{"compound": "C6H8As2", "space_group": "P21/c, #14", "method": "r2SCAN+D4", "remark": "doubtful: it includes the strain energy of another functional's geometry", "energy of formation [eV/atom]": 0.06}